DFT results

formula  space group  theory  remark  top optical phonon [cm⁻¹]
Ca<sub>2</sub>TeI<sub>2</sub>  R-3m, rhombohedral  r2SCAN+rVV10  without LO-TO splitting  227
InAlBSb<sub>3</sub>  Pmn2<sub>1</sub>, orthorhombic  DFT-PBEsol  without LO-TO splitting  526
MgAgCd2Te4  Ama2  DFT-PBEsol  without LO-TO splitting  244
MgCu<sub>2</sub>GeTe<sub>4</sub>  I-42m, tetragonal  vdW-DF-cx  without LO-TO splitting  268